Simulation summary

We ran DFT-PBEsol on hcp Sc [P63/mmc] and found that its unit-cell volume is 47.29 Å³ and its number of atoms in the cell is 2.
We ran DFT-r2SCAN on Ca₃Hf₂Ge [P2₁/m] and found that its unit cell volume (Z = 12) is 2166 Å³ and its volume per atom is 30.08 Å³.
We ran DFT-r2SCAN on CdZnTe₂ [P4̄m2] and found that its unit cell volume is 126.1 Å³ and its number of formula units Z is 1.
When AgFeV2O7 [P-1] is calculated with r2SCAN+U, the volume of the unit cell is 283.6 Å³, the number of atoms in the cell is 22 and the volume per atom is 12.89 Å³.
When HfNbCN [P4/mmm] is calculated with MS2, the unit cell volume (Z = 1) is 45.61 Å³.
When Ba₃InO [Pm3̄m] is calculated with BLYP, the unit cell volume is 178.8 Å³ and the number of atoms in the cell is 5.
We ran PET-OMAD-S (machine-learned potential) on B₂PBi [R3m] and found that its unit cell volume (hexagonal axes, 12 atoms) is 186.5 Å³.
When HfSeTe [F4̄3m] is calculated with PET-OMAD-S (machine-learned potential), the cell volume (Z = 16) is 1314 Å³.